Calculated properties

CsHoCoSe3 (space group Cmcm), at 300 K by r2SCAN+rVV10 → κL,a 2.9 W m⁻¹ K⁻¹, lattice thermal conductivity along the b axis 0.75 W m⁻¹ K⁻¹, c-axis lattice thermal conductivity 1.4 W m⁻¹ K⁻¹
ScNbNi2Sn2 (space group R3m), at 300 K by r2SCAN → phononic part of the thermal conductivity 12 W m⁻¹ K⁻¹, kL (no isotope scattering) 12 W m⁻¹ K⁻¹, lattice thermal conductivity of a polycrystal with 100 nm grains 6.8 W m⁻¹ K⁻¹, phonon thermal diffusivity 5.5 mm²/s, volumetric heat capacity at constant volume 2.12 MJ/(m³ K), heat-capacity-weighted anharmonic linewidth-to-frequency ratio in percent 0.60
magnesium cadmium oxide MgCd3O4 (space group #65), T = 300 K by r2SCAN → κL,a 5.3 W m⁻¹ K⁻¹, lattice thermal conductivity along the b axis 5.2 W m⁻¹ K⁻¹, c-axis lattice thermal conductivity 5.6 W m⁻¹ K⁻¹
B2 Fe5 Si1 (space group #140), T = 600 K by r2SCAN (remark: metallic, and in good metals electrons carry most of the heat; by PBEsol, their part is 11 W/(m K) at 300 K; the lattice part leaves out scattering by electrons, so may be too high) → phononic part of the thermal conductivity 7.2 W m⁻¹ K⁻¹, kL (no isotope scattering) 7.3 W m⁻¹ K⁻¹, lattice thermal conductivity of a polycrystal with 100 nm grains 5.6 W m⁻¹ K⁻¹, phonon thermal diffusivity 1.8 mm²/s, volumetric heat capacity at constant volume 3.96 MJ/(m³ K), heat-capacity-weighted anharmonic linewidth-to-frequency ratio in percent 1.6
Ca3 P1 Sb1 (space group #59), T = 300 K by r2SCAN+rVV10 → κL,a 1.6 W m⁻¹ K⁻¹, lattice thermal conductivity along the b axis 1.6 W m⁻¹ K⁻¹, c-axis lattice thermal conductivity 1.1 W m⁻¹ K⁻¹
calcium scandium titanium oxide CaSc2TiO6 (space group #146), T = 300 K by r2SCAN → phononic part of the thermal conductivity 7.3 W m⁻¹ K⁻¹, kL (no isotope scattering) 7.4 W m⁻¹ K⁻¹, lattice thermal conductivity of a polycrystal with 100 nm grains 4.7 W m⁻¹ K⁻¹, phonon thermal diffusivity 2.7 mm²/s, volumetric heat capacity at constant volume 2.68 MJ/(m³ K), heat-capacity-weighted anharmonic linewidth-to-frequency ratio in percent 2.5
lanthanum gold oxide LaAuO3 (space group #57), T = 600 K by r2SCAN → κL,a 3.1 W m⁻¹ K⁻¹, lattice thermal conductivity along the b axis 3.4 W m⁻¹ K⁻¹, c-axis lattice thermal conductivity 5.7 W m⁻¹ K⁻¹
samarium manganese gallium sulfide Sm3MnGaS7 (space group #173), T = 300 K by r2SCAN → κL,a 1.5 W m⁻¹ K⁻¹, lattice thermal conductivity along the b axis 1.5 W m⁻¹ K⁻¹, c-axis lattice thermal conductivity 2.4 W m⁻¹ K⁻¹
calcium manganese tungsten nitride Ca2MnWN4 (space group #31), T = 300 K by r2SCAN → κL,a 10 W m⁻¹ K⁻¹, lattice thermal conductivity along the b axis 6.6 W m⁻¹ K⁻¹, c-axis lattice thermal conductivity 10 W m⁻¹ K⁻¹
zinc metavanadate (space group #60), T = 300 K by r2SCAN → κL,a 2.8 W m⁻¹ K⁻¹, lattice thermal conductivity along the b axis 2.3 W m⁻¹ K⁻¹, c-axis lattice thermal conductivity 4.3 W m⁻¹ K⁻¹
barium hafnium vanadium oxide Ba3Hf2VO9 (space group #12), T = 600 K by r2SCAN+U → κL,a 3.0 W m⁻¹ K⁻¹, lattice thermal conductivity along the b axis 2.8 W m⁻¹ K⁻¹, c-axis lattice thermal conductivity 2.9 W m⁻¹ K⁻¹
normal spinel magnesium orthotitanate (space group #227), T = 600 K by r2SCAN → phononic part of the thermal conductivity 13 W m⁻¹ K⁻¹, kL (no isotope scattering) 13 W m⁻¹ K⁻¹, lattice thermal conductivity of a polycrystal with 100 nm grains 8.9 W m⁻¹ K⁻¹, phonon thermal diffusivity 3.6 mm²/s, volumetric heat capacity at constant volume 3.60 MJ/(m³ K), heat-capacity-weighted anharmonic linewidth-to-frequency ratio in percent 2.3